First-principles data

crystal; symmetry; functional; remark; result
tetragonal SrAl₄; I4/mmm; PBE; -; "volume of the conventional unit cell 224.4 Å³; number of formula units Z 2"
beta-tin-type InSb; I-4m2; CHGNet 0.3.0 (machine-learned potential); -; "unit cell volume 114.4 Å³; number of formula units Z 2; volume per atom 28.59 Å³"
monoclinic Mn₃FeP₄; Cc; r2SCAN; -; "unit cell volume 379.2 Å³; number of atoms in the cell 32"
trigonal SnSSe; P3m1; optB86b-vdW; -; volume of the unit cell (Z = 2) 147.7 Å³
trigonal AgInSn₂; P3̄m1; WC; -; unit cell volume (Z = 1) 103.4 Å³
wolframite-type scandium tantalate; P2/c; HSE06; -; unit cell volume (Z = 2) 139.4 Å³
tetragonal Li₂WS₄; I4̄; LDA; -; unit-cell volume (Z = 2) 290.2 Å³
hexagonal ReSTe; P6₃mc; LDA; -; cell volume V (6 atoms) 117.2 Å³
BaO; P42/mnm; MACE-MPA-0 (machine-learned potential); -; "volume of the unit cell (Z = 4) 228.0 Å³; volume per atom 28.50 Å³"
rhombohedral CoNi₂Pd; R3̄m; PBEsol; -; volume of the unit cell (hexagonal axes, 12 atoms) 139.6 Å³
monoclinic CaYAl₃O₇; P2₁; r2SCAN; -; "unit-cell volume 297.8 Å³; number of formula units Z 2"
rhombohedral BaPtH₆; R3̄m; r2SCAN; -; "conventional cell volume (hexagonal axes) 286.6 Å³; number of formula units Z 3"
skutterudite KCo₄Sb₁₂; -; r2SCAN; -; unit cell volume (Z = 2) 766.4 Å³
Ge2STeSe2; Cm; BEEF-vdW; doubtful: it relaxed to a cell whose proportions differ from the given one's by over 8%; cell volume (12 atoms) 434.3 Å³
triclinic La₂(Te₂O₅)(SO₃)(SO₄); P1; r²SCAN+rVV10; -; "unit-cell volume 266.8 Å³; number of atoms in the cell 18"
tetragonal Y₃RuCu₂; P4/mmm; r2SCAN; -; "unit cell volume 122.4 Å³; number of atoms in the cell 6"
orthorhombic HfTiSi₂; Cmmm; PBE; -; "unit cell volume 129.7 Å³; number of formula units Z 2"
monoclinic WSTe; Cm; PET-OMAD-S+D3(BJ) (machine-learned potential); -; "cell volume V 365.0 Å³; number of atoms in the cell 18; volume per atom 20.28 Å³"
CdIn2Br4; Pbam; r²SCAN+rVV10; -; "volume of the conventional unit cell 446.9 Å³; number of atoms in the cell 14"
HgZn3Te4; P-43m; r²SCAN+rVV10; -; volume of the unit cell (8 atoms) 237.4 Å³
monoclinic Ge₉Si₇; Pm; GFN1-xTB (tight binding); -; "unit cell volume 371.1 Å³; number of formula units Z 1"
tetragonal Mg₃HgO₄; P4/nmm; r2SCAN; -; "volume of the conventional unit cell 177.0 Å³; number of formula units Z 2"
AgAuCr2Se4; P-6m2; r2SCAN; -; "conventional cell volume 181.2 Å³; number of atoms in the cell 8; volume per atom 22.65 Å³"
BaIrZn3; Pm-3m; r2SCAN; -; volume of the unit cell (5 atoms) 115.5 Å³